DFT results

crystal, symmetry, theory, cv at 298 K [J/g·K]
Mg₅Ni₃O₈, #166, r2SCAN+U, 0.712
Na₅Tm₄Si₄O₁₆F, #82, r²SCAN, 0.467
Ba₃Te₂O₉, #167, r²SCAN, 0.340
Mg₂CrWO₆, #1, r2SCAN+U, 0.483